We ran MS1 on monoclinic Sb2Te2Se in P21/m, no. 11 and found that its unit-cell volume is 312.7 Å³, its number of formula units Z is 2 and its volume per atom is 31.27 Å³.
We ran r2SCAN meta-GGA on tetragonal Be4B in P4/nmm, no. 129 and found that its unit-cell volume is 78.50 Å³ and its number of atoms in the cell is 10.